DFT results

orthorhombic palladium diselenide; r²SCAN+D4 (remark: the highest polar mode's); TO phonon wavenumber at the Brillouin zone centre 251 cm⁻¹
indium(II) telluride (space group Fm-3m, No. 225); PET-OMAD, harmonic, on a structure that the potential relaxed and DFT didn't; TO phonon wavenumber at the Brillouin zone centre 88.4 cm⁻¹